Q: What does PBEsol give for ordered Sn0.5Ge0.5Se0.25S0.25Te0.5 in Pc, monoclinic (2 + 2 superlattice) (remark: doubtful)?
A: The electron effective mass is 0.35 m₀.

Q: What does TASK give for AgRbS in P4/nmm, tetragonal?
A: The electron effective mass is 0.36 m₀.

Q: What does r2SCAN give for Al3B4O12Pr in C2/c, monoclinic?
A: The electron effective mass is 1.90 m₀.

Q: What does r2SCAN+rVV10 give for C20H16Cl2O4 in P-1?
A: The electron effective mass is 6.00 m₀.

Task: estimate the r2SCAN+rVV10 result for CsO4SbTi in P21/m, monoclinic.
Answer: electron effective mass 1.90 m₀

Q: What does r2SCAN+rVV10 give for C10H14B2Cl4N2O4Pt in P-1, triclinic?
A: The electron effective mass is 4.00 m₀.

Q: What does r2SCAN give for AgF3Rb2 in C2/c, monoclinic?
A: The electron effective mass is 0.76 m₀.

Task: estimate the r2SCAN result for NdEr3S6 in P21/m.
Answer: electron effective mass 0.70 m₀